DFT results

crystal & space group & system & theory & 589 nm refractive index with excitonic contributions included \\
\hline
GaAl3N4 & C2/m, #12 & -3% biaxial strain in the (001) plane & HSE06+BSE & 2.387 \\
CsY2TlSe4 & P-6m2, #187 & +1% uniaxial strain along [0001] & HSE06+BSE & 2.815 \\
Mg2RuH6 & Fm-3m, #225 & - & HSE06+BSE & 2.409 \\
AgBaCoH6 & F-43m, #216 & on the lattice of NaBaCoH6 & HSE06+BSE & 2.202 \\
RhC6N6H3 & P-31m, #162 & -1.2% biaxial strain in the (0001) plane & HSE06+BSE & 1.772 \\